Calculated properties

At the PBEsol+SOC level, CaBi2 (Cmcm, no. 63) shows a ħω_p,a of 3.9 eV, a b-axis plasma energy of 2.0 eV and a c-axis plasma frequency of 3.7 eV.